an amorphous SiO$_{2}$/HfO$_{2}$ stack with a layer of lanthanum oxide was studied in r2SCAN (remark: a learned potential made the glass), where its thickness increase equals 2.96 angstrom and its formation energy E$_{f}$ per cation (crystalline oxide reference) equals -0.531 eV.